Calculated properties

tetragonal AgMg2AlS4 (#121) | r2SCAN | magnetization M 0.00 μB per atom
brownmillerite-type La2Co2O5 | r²SCAN+U | magnetization M 0.00 μB per atom
rhombohedral MgSc2MnO6(11-20) surface (#148), film 5.3 angstroms in thickness | r2SCAN | magnetization M 0.30 μB per atom
triclinic C14H6Ag2N2O10U (#2) | r²SCAN+rVV10 | magnetization M 0.00 μB per atom
monoclinic K3NaNp2S6 (#12) | r²SCAN+rVV10 | magnetization M 0.00 μB per atom
rock-salt CaTe (Fm-3m) | HSE06 | magnetization M 0.00 μB per atom
Na5Ce3Te8 (R-3m) | r²SCAN+rVV10 | magnetization M 0.00 μB per atom
monoclinic Bi2GeSe5 (#14) | r2SCAN | magnetization M 0.00 μB per atom
orthorhombic Ti4FeNi(010) surface (#65), film 14.3 angstroms in thickness | PBEsol | magnetization M 0.16 μB per atom
monoclinic mercurous molybdate (Hg2MoO4) (#13) | HSE06 | magnetization M 0.00 μB per atom
Fe4Co4SiGe3 (Pm) | PBEsol | magnetization M 0.82 μB per atom
tetragonal MnAu14Al (#123) | r2SCAN | magnetization M 0.00 μB per atom
rhombohedral Y5Hf3N8 (#166) | PBEsol | magnetization M 0.00 μB per atom
trigonal Li2Mg3SnB4 (#164) | r2SCAN | magnetization M 0.00 μB per atom
cubic perovskite TlNiF3 (#221) | HSE06 (remark: not the ground state) | magnetization M 0.40 μB per atom [expt.: TlNiF3 (6H, P63/mmc): saturation moment per atom = 0.084 μB (77 K)]
monoclinic KEuPdO3 (#12) | r2SCAN | magnetization M 1.00 μB per atom
half-Heusler NbIrGe (#216) | r2SCAN | magnetization M 0.00 μB per atom
tetragonal KNaEuNbO5 (#129) | r2SCAN | magnetization M 0.67 μB per atom
ScMnCoGe2 (I-4m2) | r2SCAN | magnetization M 0.80 μB per atom
Y2MnIr3Si4 (P-4m2) | r2SCAN | magnetization M 0.00 μB per atom
monoclinic La2ZnMnO6 (#12) | r²SCAN+U | magnetization M 0.00 μB per atom
rock salt zirconium nitride | r2SCAN | magnetization M 0.00 μB per atom
tetragonal EuPtAl2Ge (#107) | r2SCAN | magnetization M 0.00 μB per atom
orthorhombic ZrWOs (#74) | r2SCAN | magnetization M 0.00 μB per atom
pyrophanite (manganese titanate) (#148) | r²SCAN+D3 (remark: D3 may have made this false; in its own antiferromagnetic order) | magnetization M 0.00 μB per atom
orthorhombic La5Si2As2 (#64) | r²SCAN+rVV10 | magnetization M 0.13 μB per atom
trigonal Sc2RhTa3O6F12 (#147) | r²SCAN+rVV10 | magnetization M 0.00 μB per atom
monoclinic Sc4In5Ga2 (#10) | r2SCAN | magnetization M 0.00 μB per atom
orthorhombic Sc6Ni2Te (#71) | r2SCAN | magnetization M 0.06 μB per atom
Cu3Au-type Mn3Ge | HSE06 | magnetization M 3.21 μB per atom [expt.: Mn3Ge (D0_22, I4/mmm): saturation moment per atom = 0.23 μB (298 K, composition Mn3.4Ge)]
tetragonal CeRh2As2 (#129) | r2SCAN | magnetization M 0.07 μB per atom
CsNiTiOF5 (Imma) | r²SCAN+U | magnetization M 0.00 μB per atom